With r2SCAN+rVV10, we obtain for Ibam V6Si5(110) on P-3m1 Sb2Te(0001) a work of separation of 1.86 J/m², a shortest distance across of 2.63 Å and a contact potential of 0.60 eV.
Calculations on tetragonal ZnGeP₂(101) grown on tetragonal CuAlS₂(101), fit 2 with r2SCAN+rVV10 yield a work of separation of 1.19 J/m² and a shortest distance across of 2.18 Å.
Calculations on In(101) on BaO-ended BaZrO3(001) (cubic perovskite structure) with r2SCAN+rVV10 (remark: this method failed a lab check: a work of adhesion's change between two substrates) yield a work of separation of 0.680 J/m², a work of adhesion (at most twice the metal's surface energy) of 0.677 J/m² and a contact angle of 71.9 degrees.
Calculations on cubic SrS(100) grown on cubic CaO(100) with r2SCAN+rVV10 yield a work of separation of 0.456 J/m², a shortest distance across of 2.69 Å and an interface dipole of 0.485 eV.
With r2SCAN+rVV10, we obtain for Mo(110)/TiN(001) (rock salt type) a work of separation of 2.71 J/m², a work of adhesion (at most twice the metal's surface energy) of 2.71 J/m², a contact angle of 101 degrees and a spacing of 2.31 Å.
Calculations on cubic NiAl(110) grown on hexagonal La(0001) with r2SCAN+rVV10 yield a work of separation of 2.57 J/m², a shortest distance across of 2.74 Å and a contact potential of 1.48 eV.
With r2SCAN+rVV10, we obtain for CuPd(110)/Sr₂TiO₄(001) (K2NiF4 type) (remark: this method failed a lab check: a work of adhesion's change between two substrates) a work of separation of 1.08 J/m², a work of adhesion (at most twice the metal's surface energy) of 1.08 J/m² and a contact angle of 116 degrees.
Calculations on cubic LaAlO₃(110) grown on cubic GaSb(110) with r2SCAN+rVV10 yield a work of separation of 0.57 J/m², a shortest distance across of 1.93 Å and an interface dipole of -0.82 eV.
Calculations on α2-Ti₃Al(101̄0) grown on monoclinic Li₃TaO₄(001) with r2SCAN+rVV10 (remark: this method failed a lab check: work of separation) yield a work of separation of 2.34 J/m².
With r2SCAN+rVV10, we obtain for MAX-phase Ti₂AlN(0001) grown on hexagonal Ta₂GaC(0001) a work of separation of 5.95 J/m², a shortest distance across of 3.00 Å and a contact potential of -0.161 eV.
Calculations on cubic CdS(110) grown on rhombohedral KLaTe₂(101̄4) with r2SCAN+rVV10 yield a work of separation of 0.457 J/m², a shortest distance across of 2.77 Å and an interface dipole of 1.15 eV.
Calculations on hexagonal TaB₂(0001) grown on hexagonal Ta₂GaC(0001) with r2SCAN+rVV10 yield a work of separation of 6.74 J/m², a shortest distance across of 3.01 Å and a contact potential of -0.17 eV.
With r2SCAN+rVV10, we obtain for hexagonal AuSn(101̄1) grown on cubic HfN(100) a work of separation of 2.08 J/m², a shortest distance across of 2.41 Å and a contact potential of 2.46 eV.
Calculations on hexagonal AlB₂(101̄1) grown on cubic InP(111)A, fit 4 with r2SCAN+rVV10 (remark: this method failed a lab check: work of separation) yield a work of separation of 1.33 J/m².
With r2SCAN+rVV10, we obtain for cubic InAs(110) grown on tetragonal CuInSe₂(110) a work of separation of 1.21 J/m², a shortest distance across of 2.34 Å and an interface dipole of -0.24 eV.
With r2SCAN+rVV10, we obtain for tetragonal CdZnTe₂(100) [zincblende (110)] grown on tetragonal InGaP₂(112) [zincblende (110)] a work of separation of 0.56 J/m², a shortest distance across of 2.27 Å and an interface dipole of -0.41 eV.
Calculations on Pnnm CaCl2(010) on P42/ncm AuI(001), fit 2 with r2SCAN+rVV10 yield a work of separation of 0.123 J/m², a shortest distance across of 3.53 Å and an interface dipole of 0.350 eV.
With r2SCAN+rVV10, we obtain for cubic ScAl₃(100) grown on orthorhombic Cu₃Sn(001) a work of separation of 2.33 J/m², a shortest distance across of 2.41 Å and a contact potential of -0.820 eV.
Calculations on Fm-3m Ir(111) on C2/m TaAs2(20-1), fit 2 with r2SCAN+rVV10 yield a work of separation of 3.35 J/m², a shortest distance across of 2.39 Å and a contact potential of 0.482 eV.
Calculations on monoclinic ZrS₃(001) grown on monoclinic HfS₃(001) with r2SCAN+rVV10 yield a work of separation of 0.346 J/m², a shortest distance across of 3.61 Å and an interface dipole of 0.00788 eV.
Calculations on cubic YPd₃(111) grown on trigonal SrMg₂N₂(0001) with r2SCAN+rVV10 (remark: this method failed a lab check: work of separation) yield a work of separation of 1.50 J/m².
With r2SCAN+rVV10, we obtain for Ag(001)/W-terminated WC(0001) (tungsten carbide type) a work of separation of 3.20 J/m², a work of adhesion (at most twice the metal's surface energy) of 2.59 J/m², a contact angle of 0 degrees and a spacing of 2.34 Å.
With r2SCAN+rVV10, we obtain for F-43m AlSb(110) on I41/amd HfSiO4(100) a work of separation of 1.06 J/m², a shortest distance across of 1.84 Å and an interface dipole of 0.618 eV.
Calculations on rhombohedral InSe(0001) grown on cubic Cs₂TeCl₆(110) with r2SCAN+rVV10 yield a work of separation of 0.130 J/m², a shortest distance across of 3.38 Å and an interface dipole of 0.0186 eV.